rosenhahnite (Ca3Si3O10H2) / r²SCAN / per-atom electron population of the occupied H(1s) states 0.4 / occupied H 1s band centre relative to the VBM -6.68 eV / per-atom electron population of the occupied Si(3p) states 0.9 / occupied Si 3p band centre relative to the VBM -4.03 eV / per-atom electron population of the occupied O(2p) states 5.2 / occupied O 2p band centre relative to the VBM -2.40 eV
CoBa3O5 [I4/mcm] / r²SCAN+U (remark: has imaginary modes) / minimum phonon frequency (negative if imaginary) -68 1/cm / maximum phonon frequency 714 1/cm
BaAuP [P63/mmc], (0001) surface, ending in half a plane of Ba over AuP / r²SCAN+rVV10 / Δz of surface Ba (positive away from the slab center) -0.34 Å
SnZnCu6 [P-6m2] / r²SCAN / interband part of Im ε(ω) at a photon energy of 3 eV 8.3 / interband part of Im ε(ω) at a photon energy of 5 eV 6.6
PdZnCs2Cl6 [I4/mmm] / r²SCAN+rVV10 / convex hull distance ΔE_hull 39 meV per atom / energy of cohesion 3.17 eV per atom / theoretical density 4.01 g/cm³
Sn2GaPd9 [I4mm], Si in an interstitial position / r²SCAN / volume change on inserting one Si atom 27.0 Å3 / change in total cell magnetisation on addition of one silicon atom 0.00 μ_B
LiAsTe2 [Cc] / r²SCAN+rVV10 / magnitude of the As quadrupole coupling constant 88.2 MHz / highest ν_NQR(As) 45.0 MHz
TbGdO2Se [P3m1] / r²SCAN / total magnetic moment without the Tb 4f contribution 0.00 μB per formula unit